Calculated properties

r2SCAN+U gives triclinic ZnCo2SbO6 (P1, triclinic) a bulk over shear modulus of 3.01, a longitudinal sound speed of 6.24 km/s, a transverse sound speed of 2.99 km/s, a mean sound speed of 3.37 km/s, a Debye temperature of 456 K and a minimum lattice thermal conductivity of 1.4 W/(m K).
r2SCAN gives trigonal LaSc2P3 (P-3m1, trigonal) (remark: metallic, and in good metals electrons carry most of the heat) a bulk over shear modulus of 1.59, a longitudinal sound speed of 6.34 km/s, a transverse sound speed of 3.71 km/s, a mean sound speed of 4.11 km/s, a Debye temperature of 439 K and a minimum lattice thermal conductivity of 0.99 W/(m K).
r2SCAN predicts that hexagonal MgNi6Ge6 (P6/mmm, hexagonal) (remark: metallic, and in good metals electrons carry most of the heat) has a bulk over shear modulus of 2.55, a longitudinal sound speed of 5.40 km/s, a transverse sound speed of 2.74 km/s, a mean sound speed of 3.07 km/s, a Debye temperature of 387 K and a minimum lattice thermal conductivity of 1.1 W/(m K).
r2SCAN gives monoclinic LaY2C6 (C2/m, monoclinic) (remark: metallic, and in good metals electrons carry most of the heat) a bulk over shear modulus of 2.52, a longitudinal sound speed of 5.92 km/s, a transverse sound speed of 3.02 km/s, a mean sound speed of 3.38 km/s, a Debye temperature of 409 K and a minimum lattice thermal conductivity of 1.1 W/(m K).
r2SCAN predicts that tetragonal Sc2AsO2 (I4/mmm, tetragonal) (remark: metallic, and in good metals electrons carry most of the heat) has a bulk over shear modulus of 3.46, a longitudinal sound speed of 5.60 km/s, a transverse sound speed of 2.56 km/s, a mean sound speed of 2.88 km/s, a Debye temperature of 347 K and a minimum lattice thermal conductivity of 0.97 W/(m K).
r2SCAN gives cubic ScRhZn4 (F-43m, cubic) a bulk over shear modulus of 1.56, a longitudinal sound speed of 5.59 km/s, a transverse sound speed of 3.28 km/s, a mean sound speed of 3.64 km/s, a Debye temperature of 446 K and a minimum lattice thermal conductivity of 1.1 W/(m K).
r2SCAN gives MnRuIrAl (F-43m) (remark: metallic, and in good metals electrons carry most of the heat) a bulk over shear modulus of 1.69, a longitudinal sound speed of 5.96 km/s, a transverse sound speed of 3.43 km/s, a mean sound speed of 3.81 km/s, a Debye temperature of 477 K and a minimum lattice thermal conductivity of 1.3 W/(m K).
r2SCAN predicts that tetragonal Ti4WGa3 (I4/mmm, tetragonal) (remark: metallic, and in good metals electrons carry most of the heat) has a bulk over shear modulus of 2.82, a longitudinal sound speed of 5.27 km/s, a transverse sound speed of 2.58 km/s, a mean sound speed of 2.90 km/s, a Debye temperature of 346 K and a minimum lattice thermal conductivity of 0.93 W/(m K).
r2SCAN predicts that Sc2CuIn3 (Pmm2) (remark: metallic, and in good metals electrons carry most of the heat) has a bulk over shear modulus of 1.92, a longitudinal sound speed of 4.47 km/s, a transverse sound speed of 2.48 km/s, a mean sound speed of 2.76 km/s, a Debye temperature of 298 K and a minimum lattice thermal conductivity of 0.69 W/(m K).
r2SCAN gives tetragonal La2YMg3 (P4/mmm, tetragonal) (remark: metallic, and in good metals electrons carry most of the heat) a bulk over shear modulus of 1.77, a longitudinal sound speed of 3.99 km/s, a transverse sound speed of 2.27 km/s, a mean sound speed of 2.52 km/s, a Debye temperature of 241 K and a minimum lattice thermal conductivity of 0.49 W/(m K).
r2SCAN+rVV10 predicts that monoclinic MgGaAlTe2Se2 (C2, monoclinic) has a bulk over shear modulus of 1.89, a longitudinal sound speed of 3.74 km/s, a transverse sound speed of 2.08 km/s, a mean sound speed of 2.32 km/s, a Debye temperature of 226 K and a minimum lattice thermal conductivity of 0.47 W/(m K).
r2SCAN gives hexagonal Nd12Re5C15 (P-62m, hexagonal) (remark: metallic, and in good metals electrons carry most of the heat) a bulk over shear modulus of 1.87, a longitudinal sound speed of 4.97 km/s, a transverse sound speed of 2.77 km/s, a mean sound speed of 3.09 km/s, a Debye temperature of 354 K and a minimum lattice thermal conductivity of 0.87 W/(m K).
r2SCAN predicts that tetragonal LaBi2O4Te (P4/mmm, tetragonal) (remark: metallic, and in good metals electrons carry most of the heat) has a bulk over shear modulus of 2.16, a longitudinal sound speed of 3.54 km/s, a transverse sound speed of 1.89 km/s, a mean sound speed of 2.12 km/s, a Debye temperature of 232 K and a minimum lattice thermal conductivity of 0.55 W/(m K).
r2SCAN gives LaNi5B2 (Immm) (remark: metallic, and in good metals electrons carry most of the heat) a bulk over shear modulus of 2.21, a longitudinal sound speed of 5.75 km/s, a transverse sound speed of 3.05 km/s, a mean sound speed of 3.41 km/s, a Debye temperature of 448 K and a minimum lattice thermal conductivity of 1.3 W/(m K).
r2SCAN predicts that tetragonal Pd9Ge2Bi (P4/mmm, tetragonal) (remark: metallic, and in good metals electrons carry most of the heat) has a bulk over shear modulus of 3.42, a longitudinal sound speed of 4.41 km/s, a transverse sound speed of 2.02 km/s, a mean sound speed of 2.28 km/s, a Debye temperature of 271 K and a minimum lattice thermal conductivity of 0.75 W/(m K).
r2SCAN+rVV10 gives monoclinic (O2)SnF5 (C2, monoclinic) a bulk over shear modulus of 1.86, a longitudinal sound speed of 3.59 km/s, a transverse sound speed of 2.01 km/s, a mean sound speed of 2.24 km/s, a Debye temperature of 280 K and a minimum lattice thermal conductivity of 0.75 W/(m K).
r2SCAN predicts that orthorhombic La6Zn5Ge (Cmmm, orthorhombic) (remark: metallic, and in good metals electrons carry most of the heat) has a bulk over shear modulus of 2.03, a longitudinal sound speed of 3.64 km/s, a transverse sound speed of 1.99 km/s, a mean sound speed of 2.21 km/s, a Debye temperature of 221 K and a minimum lattice thermal conductivity of 0.48 W/(m K).
r2SCAN gives cubic Ta6PtSn (Pm-3, cubic) (remark: metallic, and in good metals electrons carry most of the heat) a bulk over shear modulus of 2.61, a longitudinal sound speed of 4.44 km/s, a transverse sound speed of 2.24 km/s, a mean sound speed of 2.51 km/s, a Debye temperature of 286 K and a minimum lattice thermal conductivity of 0.73 W/(m K).